r2SCAN predicts that tetragonal ErNi2Si2(105) [I4/mmm] (nonmagnetic calculation) has an electron work function of 3.99 eV. r2SCAN+rVV10 predicts that TbMg(110) [Pm-3m] covered by Sn(110) [I4_1/amd], fit 2 has an interface separation energy of 2.19 J/m², a shortest film–substrate distance of 2.92 Å and a CPD of 0.845 eV. r2SCAN gives HfPt2Cu [I4/mmm] a K0 of 216 GPa. r2SCAN predicts that orthorhombic Y2CoSi [Amm2] has a K0 of 72 GPa.